DFT results

Eu2FeVO6 in P21/c | r2SCAN+U | total magnetic moment per atom 0.9 μB per atom
NpAl2 in P6/mmm | PBEsol+SOC | D(E) averaged from about 0.4 eV below to about 0.4 eV above E_F 1.380 states/eV per atom | largest atomic spin magnetic moment 2.968 μB | magnitude of the largest atomic orbital magnetic moment 2.403 μB [observed: NpAl2 (cubic Laves phase (MgCu2 type), Fd-3m): ordered moment = 1.5 μB (for Np, neutron diffraction or Mössbauer)]
BN (100) (F-43m)/GeTe (11-20) (R3m) heterointerface | r2SCAN+rVV10 with HSE06 band edges | valence band offset ΔE_v (positive if lower in GeTe) -1.76 eV | conduction band offset ΔE_c (positive if lower in GeTe) 3.32 eV
Sn3S2Se4 in P-3m1, 17% unlike-species pairs, P-3m1 ordering | rev-vdW-DF2 | enthalpy of formation -0.4 eV/atom
Ni2RhPtGe2 in P4mm | r2SCAN | Ge 4s orbital occupancy per atom 1.4 | occupied Ge 4s band centre relative to E_F -9.89 eV | Ge 4p orbital occupancy per atom 2.9 | occupied Ge 4p band centre relative to E_F -4.58 eV
Cs2NaCrCl6 in P-3m1 | r2SCAN+U+rVV10 | hole effective mass in the ab plane 11 m_0 | m_h* along c 24 m_0
TiFe6Ga in P4/mmm | r2SCAN | CIELAB lightness L* 79 | CIELAB red-green coordinate a* 2 | CIELAB b* 0.00 | C* value in CIELAB color space 2
BaRh3Si2 in Imma | r2SCAN | Ba 5p orbital occupancy per atom 5.9 | occupied Ba 5p band centre relative to E_F -13.02 eV | Rh 4d orbital occupancy per atom 8.5 | occupied Rh 4d band centre relative to E_F -2.57 eV | Si 3p orbital occupancy per atom 2.8 | occupied Si 3p band centre relative to E_F -3.76 eV
LiCrSi2O6 in C2/c | r2SCAN+U | CBM effective mass 5.80 m_0
Ag4ZnGa5 in C2/m | r2SCAN | worst-axis ρ_0λ 14.1 ×10⁻¹⁶ Ω m²
Ni2Te in P-3m1 | r2SCAN+rVV10 | average partial charge on nickel by Bader partitioning 0.00 e | average partial charge on tellurium by Bader partitioning 0.00 e
CaSO4 in P6222 | r2SCAN | energy above the convex hull 13 meV atom⁻¹ | cohesive energy 5.11 eV/atom | crystallographic density D_x 2.55 g cm⁻³ [observed: density = 2.48 g/cm³ (β-CaSO4 III (soluble anhydrite)); CaSO4 (Cmcm): cohesive energy = 2887.8 kJ/mol (298 K, standard enthalpy of atomisation)]
LiRh2In in Fm-3m | PBEsol | computed energy gap 0.0 eV
Cu2Ga2Se2TeS in P1 | HSE06 | computed energy gap 1.5 eV
LiDyP4O12 in C2/c | r2SCAN | 1D u_rms(Li) at 0 K 0.083 Å | 1D u_rms(Dy) at 0 K 0.032 Å | 1D u_rms(P) at 0 K 0.041 Å | 1D u_rms(O) at 0 K 0.059 Å
CdY2GaO in P4/mmm | MACE-MPA-0 (machine-learned potential) | c44 27.38 GPa | ν_VRH 0.294 | longitudinal wave velocity of the polycrystalline aggregate 4.459 km s⁻¹ | transverse sound velocity v_t of the polycrystalline aggregate 2.410 km s⁻¹ | Debye temperature derived from elastic moduli 293.6 K